Computed values

| crystal | space group | theory | result |
|---|---|---|---|
| Ni$_{3}$Sr$_{6}$O$_{11}$ | No. 71 | r2SCAN meta-GGA | volume of the unit cell (Z = 2) 531.2 Å³ |
| ZrSiC$_{2}$ | No. 160 | DFT (PBE) | volume of the unit cell (hexagonal axes, Z = 3) 161.5 Å³ |
| Ti$_{8}$C$_{7}$ | No. 225 | r2SCAN meta-GGA | volume of the unit cell (Z = 4) 646.2 Å³ |
| Ni$_{2}$Pt | No. 71 | MACE-MPA-0 (machine-learned potential) | volume of the unit cell (6 atoms) 76.08 Å³ |
| In$_{2}$BaTe$_{4}$ | No. 66 | r2SCAN meta-GGA | volume of the unit cell (Z = 4) 1093 Å³; volume per atom 39.04 Å³ |
| CuPdV$_{2}$ | No. 123 | AM05 | volume of the unit cell (Z = 1) 51.36 Å³ |
| SnCdGeO$_{5}$ | No. 15 | HSE06 hybrid DFT | volume of the unit cell 413.8 Å³; number of formula units Z 4; volume per atom 12.93 Å³ |
| WGdSr$_{2}$O$_{6}$ | No. 12 | r2SCAN+U | volume of the unit cell (20 atoms) 286.0 Å³ |
| ZrSrO$_{2}$S | No. 123 | MACE-MPA-0 (machine-learned potential) | volume of the unit cell 90.60 Å³; number of atoms in the cell 5; volume per atom 18.12 Å³ |
| MoKAs | No. 176 | r2SCAN meta-GGA | volume of the unit cell (Z = 6) 504.7 Å³ |
| C$_{26}$H$_{12}$Br$_{4}$GaS$_{14}$ | No. 11 | HSE06+D3(BJ) | volume of the unit cell 1776 Å³; number of formula units Z 2 |
| rock salt ScP | No. 225 | LAK | volume of the unit cell (8 atoms) 154.2 Å³ |
| Li2CdGeS4 | Pmn21 | vdW-DF3-opt2 | volume of the unit cell (Z = 2) 337.8 Å³ |
| ordered Cs$_{2}$S$_{0.5}$Te$_{0.5}$ | No. 166 | HSE06 hybrid DFT | volume of the unit cell (hexagonal axes, 18 atoms) 944.6 Å³ |
| WNb$_{2}$O$_{6}$ | No. 136 | optB86b-vdW | volume of the unit cell 208.4 Å³; number of formula units Z 2 |
| AsCl$_{6}$ | No. 166 | r2SCAN+D4 | volume of the unit cell (hexagonal axes) 1186 Å³; number of formula units Z 6 |
| SnPt$_{2}$TiCa | No. 119 | optB86b-vdW | volume of the unit cell 205.8 Å³; number of formula units Z 2 |
| YSbO$_{4}$ | No. 14 | r2SCAN meta-GGA | volume of the unit cell 299.8 Å³; number of atoms in the cell 24 |
| SnGe$_{2}$SSe$_{5}$ | No. 8 | PET-MAD-S 1.6+D3(BJ) (machine-learned potential) | volume of the unit cell (Z = 2) 420.9 Å³ |
| Mg2Zn2STe3 | Pmm2 | r2SCAN+D4 | volume of the unit cell 224.1 Å³; number of atoms in the cell 8; volume per atom 28.02 Å³ |
| PtHfSe$_{4}$ | No. 10 | PBE+D3(BJ) | volume of the unit cell (Z = 1) 134.7 Å³ |
| HfCo4Ge6 | I-42m | r2SCAN meta-GGA | volume of the unit cell (22 atoms) 321.6 Å³ |
| ZnCaH$_{4}$ | No. 65 | DFT (PBE) | volume of the unit cell 137.1 Å³; number of formula units Z 2; volume per atom 11.43 Å³ |
| RhLiK$_{2}$F$_{6}$ | No. 225 | r2SCAN meta-GGA | volume of the unit cell (40 atoms) 516.0 Å³ |
| AlAsO$_{4}$ | No. 65 | HSEsol | volume of the unit cell 104.8 Å³; number of formula units Z 2; volume per atom 8.730 Å³ |
| Rh$_{2}$NiCo | No. 119 | r2SCAN meta-GGA | volume of the unit cell 101.0 Å³; number of atoms in the cell 8 |
| CdP$_{2}$O$_{6}$ | No. 19 | r2SCAN meta-GGA | volume of the unit cell 469.4 Å³; number of formula units Z 4 |
| Rh4Ni3 | Cm | SevenNet-0 (machine-learned potential) | volume of the unit cell 182.1 Å³; number of atoms in the cell 14 |
| NiKO$_{6}$I | No. 149 | PBEsol+U | volume of the unit cell (9 atoms) 127.3 Å³; volume per atom 14.15 Å³ |
| TiThB$_{4}$ | No. 65 | r2SCAN meta-GGA | volume of the unit cell 274.3 Å³; number of formula units Z 4; volume per atom 11.43 Å³ |
| SnGa$_{6}$Pd$_{8}$Ge | No. 146 | DFT (PBEsol) | volume of the unit cell (hexagonal axes) 723.1 Å³; number of formula units Z 3; volume per atom 15.06 Å³ |
| CdLi$_{2}$Ge | No. 216 | HSEsol | volume of the unit cell (Z = 4) 259.5 Å³ |